Computed values

We ran LDA on skutterudite CeRu4Sb12 and found that its conventional cell volume (Z = 2) is 775.9 Å³.
When rock-salt LuS is calculated with PBEsol, the conventional cell volume is 149.5 Å³, the number of atoms in the cell is 8 and the volume per atom is 18.69 Å³.
We ran r2SCAN on Cu3Cr4Ti2Se12 (#15) and found that its conventional cell volume is 1708 Å³ and its number of atoms in the cell is 84.
We ran PET-OMat-S (machine-learned potential) on SiC (#156) and found that its conventional cell volume is 129.0 Å³ and its number of atoms in the cell is 12.
When IrSb16Si15Te48 (#1) is calculated with r2SCAN+rVV10, the conventional cell volume is 2580 Å³ and the number of formula units Z is 1.
When InGaN2 (P63mc) is calculated with PBEsol, the conventional cell volume is 100.3 Å³ and the number of atoms in the cell is 8.
We ran GFN1-xTB (tight binding) on Ag9Au (P4/m) and found that its conventional cell volume (10 atoms) is 190.0 Å³.
When KBi2NbO6 (#146) is calculated with r2SCAN, the conventional cell volume (hexagonal axes) is 475.8 Å³ and the number of formula units Z is 3.